{"formula": "K2Cd(SeO3)2", "sg": "R-3m, #166", "case": "fluorine substitutional on oxygen", "xc": "r2SCAN with HSE06 band edges", "(1+/0) defect level above the top of the valence band [eV]": 2.46, "(1+/0) defect level below the bottom of the conduction band [eV]": 3.01, "(0/1-) defect level above the top of the valence band [eV]": 3.38, "(0/1-) defect level below the bottom of the conduction band [eV]": 2.09}
{"formula": "ordered Ga0.125Al0.875N", "sg": "Cm, #8", "case": "native nitrogen interstitial", "xc": "HSE", "(1-/3-) defect level above the top of the valence band [eV]": 5.06, "(1-/3-) defect level below the bottom of the conduction band [eV]": 0.17}
{"formula": "PdSe (palladium selenide)", "sg": "P42/mbc, #135", "case": "lithium interstitial defect", "xc": "r2SCAN with HSE06 band edges", "(1+/0) defect level above the top of the valence band [eV]": 0.91, "(1+/0) defect level below the bottom of the conduction band [eV]": 0.01}
{"formula": "Mg2CdZnS4 (magnesium cadmium zinc sulfide)", "sg": "I-42m, #121", "case": "magnesium vacancy", "xc": "r2SCAN with HSE06 band edges", "(4+/3+) defect level above the top of the valence band [eV]": 0.01, "(4+/3+) defect level below the bottom of the conduction band [eV]": 3.45, "(3+/2+) defect level above the top of the valence band [eV]": 0.07, "(3+/2+) defect level below the bottom of the conduction band [eV]": 3.39, "(2+/0) defect level above the top of the valence band [eV]": 0.95, "(2+/0) defect level below the bottom of the conduction band [eV]": 2.51}